Crystal, Space group, Functional, Result
ZnLaGeH, "P4/nmm, #129", PBE, cell volume V 139.3 Å³; number of atoms in the cell 8; volume per atom 17.41 Å³
Be2HgP2, "P-3m1, #164", r2SCAN, cell volume V (5 atoms) 77.98 Å³
rock salt CaS, "Fm-3m, #225", "PET-MAD (a learned potential that was trained on r²SCAN), at its own relaxed structure and not DFT's", cell volume V (Z = 4) 185.8 Å³
ScLaRb2S4, "P2/m, #10", MACE-MPA-0 (machine-learned potential), cell volume V (Z = 1) 223.9 Å³